ZrHf2Mg3N6 (space group C2/m) | DFT-r2SCAN | second-order elastic constant C11 463 GPa | second-order elastic constant C12 100 GPa | second-order elastic constant C13 65.5 GPa | second-order elastic constant C22 463 GPa | second-order elastic constant C23 65.7 GPa | second-order elastic constant C33 376 GPa
AgRuY4 (space group F-43m) | DFT-r2SCAN | second-order elastic constant C11 86.8 GPa | second-order elastic constant C12 45.8 GPa | second-order elastic constant C44 17.5 GPa
Zn4Ag2La (space group I4/mmm) | DFT-r2SCAN | second-order elastic constant C11 151 GPa | second-order elastic constant C12 52.8 GPa | second-order elastic constant C13 45.4 GPa | second-order elastic constant C33 174 GPa | second-order elastic constant C44 17.5 GPa | second-order elastic constant C66 28.2 GPa
Co2Zr3Hf (space group Fmm2) | DFT-r2SCAN | second-order elastic constant C11 179 GPa | second-order elastic constant C12 60.0 GPa | second-order elastic constant C13 63.5 GPa | second-order elastic constant C22 192 GPa | second-order elastic constant C23 113 GPa | second-order elastic constant C33 195 GPa
Mg3Si4O10(O2) (space group Cc) | r2SCAN+rVV10 and r2SCAN | second-order elastic constant C44 16.2 GPa | second-order elastic constant C55 3.4 GPa | second-order elastic constant C66 81.3 GPa | second-order elastic constant C15 -8.2 GPa | second-order elastic constant C25 -6.8 GPa | second-order elastic constant C35 -1.0 GPa
NbTa2ZrB4 (space group Pmm2) | DFT-r2SCAN | second-order elastic constant C44 221 GPa | second-order elastic constant C55 197 GPa | second-order elastic constant C66 248 GPa
moganite (silicon(IV) oxide) | DFT-r2SCAN | second-order elastic constant C11 85.5 GPa | second-order elastic constant C12 6.8 GPa | second-order elastic constant C13 4.9 GPa | second-order elastic constant C22 62.0 GPa | second-order elastic constant C23 -8.6 GPa | second-order elastic constant C33 89.1 GPa
BeNa2Se2 (space group Ibam) | DFT-r2SCAN | second-order elastic constant C44 14.4 GPa | second-order elastic constant C55 22.3 GPa | second-order elastic constant C66 17.9 GPa
CoMg5O6 (space group C2/m) | r2SCAN+U | second-order elastic constant C44 112 GPa | second-order elastic constant C55 114 GPa | second-order elastic constant C66 130 GPa | second-order elastic constant C15 18.6 GPa | second-order elastic constant C25 -20.2 GPa | second-order elastic constant C35 2.2 GPa
Al3NiY8 (space group P63mc) | DFT-r2SCAN | second-order elastic constant C11 91.9 GPa | second-order elastic constant C12 47.7 GPa | second-order elastic constant C13 35.2 GPa | second-order elastic constant C33 81.7 GPa | second-order elastic constant C44 41.5 GPa
Mn5Si (space group Cmmm) | DFT-r2SCAN | second-order elastic constant C44 97.1 GPa | second-order elastic constant C55 106 GPa | second-order elastic constant C66 95.0 GPa
Cr3Mg3O8 (space group R-3m) | r2SCAN+U | second-order elastic constant C11 321 GPa | second-order elastic constant C12 129 GPa | second-order elastic constant C13 102 GPa | second-order elastic constant C33 303 GPa | second-order elastic constant C44 67.0 GPa | second-order elastic constant C14 24.4 GPa
AlGa5Ti4 (space group P4/m) | DFT-r2SCAN | second-order elastic constant C16 0.2 GPa
TiV5C4 (space group C2/m) | DFT-r2SCAN | second-order elastic constant C11 435 GPa | second-order elastic constant C12 122 GPa | second-order elastic constant C13 148 GPa | second-order elastic constant C22 454 GPa | second-order elastic constant C23 139 GPa | second-order elastic constant C33 386 GPa
Sc3Ni2In4 (space group P-6) | DFT-r2SCAN | second-order elastic constant C11 164 GPa | second-order elastic constant C12 53.8 GPa | second-order elastic constant C13 67.1 GPa | second-order elastic constant C33 126 GPa | second-order elastic constant C44 74.9 GPa
C4H3Cl4O4Rb (space group P-1) | r2SCAN+rVV10 | second-order elastic constant C44 5.4 GPa | second-order elastic constant C55 7.3 GPa | second-order elastic constant C66 5.4 GPa | second-order elastic constant C14 -1.4 GPa | second-order elastic constant C15 -0.2 GPa | second-order elastic constant C16 0.1 GPa
VSr2F6 (space group P21/c) | r2SCAN+U | second-order elastic constant C11 36.3 GPa | second-order elastic constant C12 36.3 GPa | second-order elastic constant C13 25.8 GPa | second-order elastic constant C22 101 GPa | second-order elastic constant C23 47.8 GPa | second-order elastic constant C33 75.7 GPa
Co4Ca2Ge3P (space group P4mm) | DFT-r2SCAN | second-order elastic constant C11 216 GPa | second-order elastic constant C12 47.8 GPa | second-order elastic constant C13 63.9 GPa | second-order elastic constant C33 143 GPa | second-order elastic constant C44 75.8 GPa | second-order elastic constant C66 76.8 GPa
Zr4Ni2In5 (space group P2/m) | DFT-r2SCAN | second-order elastic constant C11 169 GPa | second-order elastic constant C12 66.6 GPa | second-order elastic constant C13 60.0 GPa | second-order elastic constant C22 145 GPa | second-order elastic constant C23 80.6 GPa | second-order elastic constant C33 189 GPa
C10H9NO6Zn (space group P-1) | r2SCAN+rVV10 | second-order elastic constant C11 48.4 GPa | second-order elastic constant C12 20.3 GPa | second-order elastic constant C13 22.4 GPa | second-order elastic constant C22 28.9 GPa | second-order elastic constant C23 27.1 GPa | second-order elastic constant C33 75.1 GPa
KPrP4O12 (space group C2/c) | DFT-r2SCAN | second-order elastic constant C46 7.9 GPa
Ga4LaSr2 (space group Immm) | DFT-r2SCAN | second-order elastic constant C44 28.5 GPa | second-order elastic constant C55 32.6 GPa | second-order elastic constant C66 38.7 GPa
Y2SiB3 (space group Fmmm) | DFT-r2SCAN | second-order elastic constant C44 130 GPa | second-order elastic constant C55 158 GPa | second-order elastic constant C66 127 GPa
Fe6Si2B (space group P-62m) | DFT-r2SCAN | second-order elastic constant C11 348 GPa | second-order elastic constant C12 157 GPa | second-order elastic constant C13 151 GPa | second-order elastic constant C33 270 GPa | second-order elastic constant C44 138 GPa